DFT results

crystal & space group & theory & DOS effective mass m$_d$* of the conduction band [m_0] & effective density of states at the conduction band edge at 300 K [cm^-3] & energy distance from the lowest conduction band to the next [eV] & effective mass of a hole (m*$_h$) [m_0] & valence band DOS mass [m_0] & effective density of states in the valence band at 300 K [cm^-3] \\
\hline
MgScInI$_6$ & P312 & r2SCAN+rVV10 & 4.7 & 2.6e+20 & 0.05 & 0.64 & 0.63 & 1.3e+19 \\